First-principles data

Task: estimate the DFT-r2SCAN result for Ir₆Mn₆Ti [Cmmm].
Answer: volume of the unit cell 734.2 Å³ and number of formula units Z 4

Q: What does DFT-r2SCAN give for ordered In₀.₅Ga₀.₅S [Pmn2₁] (remark: doubtful: it relaxed to a cell whose proportions differ from the given one's by over 8%)?
A: The volume of the unit cell is 184.5 Å³, the number of atoms in the cell is 8 and the volume per atom is 23.06 Å³.